{"compound": "trigonal Sr₂TiSnS₆", "space_group": "P3̄m1", "method": "PBEsol", "unit cell volume (10 atoms) [Å³]": 222.8}